Crystal	Space group	Method	Remark	Result
GeTeSe	C2/m, #12	r2SCAN+rVV10	-	unit-cell volume 348.0 Å³; number of formula units Z 4; volume per atom 29.00 Å³
Ni2SnO5	C2/m, #12	r2SCAN+U+rVV10	-	unit-cell volume 362.9 Å³; number of atoms in the cell 32; volume per atom 11.34 Å³
Au5Al3	Cm	r2SCAN	-	unit-cell volume 563.5 Å³; number of formula units Z 4
La5Pb4	C2/m, #12	r2SCAN	-	unit-cell volume (Z = 2) 617.8 Å³; volume per atom 34.32 Å³
SnPbGe2	P-4m2, #115	MACE-MPA-0 (machine-learned potential)	-	unit-cell volume (4 atoms) 121.3 Å³; volume per atom 30.34 Å³
Na2ZrCl6	R-3, #148	rVV10	-	unit-cell volume (hexagonal axes, 27 atoms) 690.6 Å³
Li7BaZn4	P-3m1, #164	r2SCAN	-	unit-cell volume (Z = 1) 242.0 Å³
calcite-type FeCO3	-	optB86b-vdW	-	unit-cell volume (hexagonal axes) 287.7 Å³; number of formula units Z 6; volume per atom 9.590 Å³
WRhPd	Imm2, #44	r2SCAN	-	unit-cell volume 87.42 Å³; number of formula units Z 2; volume per atom 14.57 Å³
AgAl6	I4/mmm, #139	MACE-MPA-0 (machine-learned potential)	-	unit-cell volume (14 atoms) 232.1 Å³; volume per atom 16.58 Å³
TlGaSe2	I4/mcm, #140	PBEsol	-	unit-cell volume (Z = 4) 404.4 Å³
Li18Ga5Si3	P3m1	PET-OMat-S (machine-learned potential)	-	unit-cell volume (Z = 1) 410.5 Å³
wurtzite CuCl	-	PBE	-	unit-cell volume 80.06 Å³; number of atoms in the cell 4
BaRh2Ga	R-3m, #166	r2SCAN+D3(BJ)	-	unit-cell volume (hexagonal axes) 280.9 Å³; number of formula units Z 3; volume per atom 23.41 Å³
SrLaMnRuO6	Pc, #7	r2SCAN+U	-	unit-cell volume (20 atoms) 252.4 Å³
Ga3Al2Bi2Sb3	C2	PET-OMat-S (machine-learned potential)	-	unit-cell volume (20 atoms) 629.6 Å³
Ta3W3SiGe2	P-6	r2SCAN-L	-	unit-cell volume 143.2 Å³; number of atoms in the cell 9
C15 ZrMo2	-	PBE	-	unit-cell volume (24 atoms) 442.8 Å³
Mg8Zn2In	Immm, #71	r2SCAN	-	unit-cell volume (Z = 2) 458.7 Å³
HfSiC2	P-4m2, #115	r2SCAN	-	unit-cell volume 52.18 Å³; number of atoms in the cell 4
TiMoN2	Pmm2, #25	r2SCAN	-	unit-cell volume 39.27 Å³; number of formula units Z 1; volume per atom 9.817 Å³
CrPbO4	Cmmm, #65	MACE-MPA-0 (machine-learned potential)	-	unit-cell volume (12 atoms) 146.5 Å³; volume per atom 12.21 Å³
NbVMo4	Cmmm, #65	BEEF-vdW	-	unit-cell volume (12 atoms) 189.8 Å³
Rb3AlCl6	Fm-3m, #225	r2SCAN+rVV10	-	unit-cell volume (40 atoms) 1206 Å³
zinc-blende GaAs	F-43m	r2SCAN	-	unit-cell volume 182.1 Å³; number of atoms in the cell 8
ordered CaAs0.5P3.5	P1, #1	TM	-	unit-cell volume (10 atoms) 231.1 Å³
spessartine (Mn3Al2Si3O12)	-	SCAN	-	unit-cell volume (Z = 8) 1555 Å³
Ti4CO	P-3m1, #164	r2SCAN	-	unit-cell volume 75.84 Å³; number of atoms in the cell 6
hexagonal WC	P-6m2	revPBE+D3	-	unit-cell volume (2 atoms) 20.48 Å³
CeRu6B4	P-6	r2SCAN	-	unit-cell volume 135.4 Å³; number of formula units Z 1
Pb4SnSe2Te3	Imm2, #44	PET-OMAD-S (machine-learned potential)	-	unit-cell volume 621.3 Å³; number of formula units Z 2
MoWCrN3	P3m1, #156	r2SCAN	doubtful: the cells may be in different spin or electronic states, so their differences needn't come from the stated change	unit-cell volume 57.34 Å³; number of atoms in the cell 6; volume per atom 9.556 Å³